Calculated properties

With DFT (PBEsol), we obtain for TiCo<sub>5</sub> (Cmmm) (compare: mixture) a PBEsol equilibrium volume of 10.93 Å³ per atom, a PBEsol formation enthalpy ΔH<sub>f</sub> at 0 K of -0.168 eV/atom and a largest atomic magnetic moment calculated with the PBEsol functional of 1.36 μB.